DFT results

AgAl [P-6m2] / MACE-MPA-0 (machine-learned potential) / unit-cell volume (Z = 1): 33.75 Å³
CaMgTl₂Cl₆ [R3̄] / DFT (r2SCAN) / cell volume (hexagonal axes): 810.7 Å³ / number of formula units Z: 3 / volume per atom: 27.02 Å³
Mg₅S₃Te₂ [I4̄m2] / DFT (PBEsol) / unit cell volume: 527.1 Å³ / number of formula units Z: 2 / volume per atom: 26.35 Å³
Hf₃TiW₄As₈ [Cm] / PET-OMAD-S (machine-learned potential) / volume of the unit cell: 555.0 Å³ / number of atoms in the cell: 32
Bi₂NbVO₈ [I4̄m2] / DFT (PBEsol) / unit-cell volume (24 atoms): 357.8 Å³
TiRuRhGa [F4̄3m] / DFT (r2SCAN) / unit-cell volume: 221.9 Å³ / number of formula units Z: 4 / volume per atom: 13.87 Å³
Ir3In4 [R-3m] / DFT (r2SCAN) / cell volume (hexagonal axes, Z = 3): 389.8 Å³
SnSi₆C₇ [I4̄m2] / GFN1-xTB (tight binding) / volume of the unit cell (28 atoms): 323.4 Å³
Rh7Al [Fm-3m] / DFT (PBEsol) / unit cell volume (32 atoms): 430.7 Å³
Ba₆ZrSe₈ [Fm3̄m] / DFT (PBEsol) / unit cell volume (Z = 4): 2125 Å³
SbAs₃Te₆ [P2₁/m] / DFT (PBEsol) (remark: doubtful: it relaxed to a cell whose proportions differ from the given one's by over 8%) / unit cell volume (20 atoms): 594.6 Å³
Ca₂Pd₂Pt₂As₃ [I4̄m2] / DFT (r2SCAN) / volume of the unit cell: 355.1 Å³ / number of formula units Z: 2
TaMo₆ [I4/mmm] / HISS / cell volume V: 219.2 Å³ / number of atoms in the cell: 14
Ag2Ga3Al3 [R32] / hybrid DFT (HSE06) / unit cell volume (hexagonal axes): 418.1 Å³ / number of atoms in the cell: 24
KAm₂F₈ [C2/m] / DFT (r2SCAN) / volume of the unit cell (22 atoms): 331.5 Å³
Fe₂Ni [P3̄m1] / PET-OMat-S (machine-learned potential) / volume of the conventional unit cell (3 atoms): 34.17 Å³
KHoMo₂O₈ [Pbcn] / DFT (r2SCAN) / unit-cell volume: 738.2 Å³ / number of formula units Z: 4
Sr₅Rh₁₆O₃₂ [Cm] / DFT (r2SCAN) / unit cell volume (106 atoms): 1488 Å³ / volume per atom: 14.04 Å³
MgHgSe₂ [P3m1] / DFT (LDA) / volume of the conventional unit cell: 106.6 Å³ / number of formula units Z: 1 / volume per atom: 26.65 Å³
La₃PtSn₃ [C2/m] / DFT (r2SCAN) / volume of the unit cell (28 atoms): 807.8 Å³
Ga2AlB2P5 [Cm] / DFT (LDA) / unit-cell volume: 320.9 Å³ / number of atoms in the cell: 20
epsilon-cobalt monosilicide / DFT (LDA) / unit cell volume (8 atoms): 82.98 Å³
LuAl [Pbcm] / DFT (r2SCAN) / cell volume V: 349.3 Å³ / number of atoms in the cell: 16
RhCo [R-3m] / DFT (PBE) / volume of the unit cell (hexagonal axes, 6 atoms): 77.35 Å³
MgZn₅Se₃Te₃ [P3m1] / DFT (PBEsol) / cell volume (Z = 1): 310.3 Å³
Ba₃BiO₆ [P2₁/c] / r²SCAN+rVV10 / unit cell volume: 362.6 Å³ / number of atoms in the cell: 20
Ag₃VS₃Se [R3m] / hybrid DFT (HSE06) / unit cell volume (hexagonal axes, Z = 3): 681.6 Å³
Ga₆NP₄As [P3m1] / rSCAN / cell volume (Z = 1): 232.8 Å³ / volume per atom: 19.40 Å³
NiTi₂Te₄ [C2/m] / r²SCAN+rVV10 / volume of the unit cell (Z = 2): 316.3 Å³
FeI3 [P-31m] / BEEF-vdW / cell volume (Z = 2): 318.0 Å³
BeB₂C₂ [Pnnm] / DFT (PBEsol) / cell volume: 73.37 Å³ / number of formula units Z: 2 / volume per atom: 7.337 Å³
V₃PdZn₈ [P4/mmm] / MACE-MPA-0 (machine-learned potential) (remark: not the ground state) / unit cell volume: 171.6 Å³ / number of atoms in the cell: 12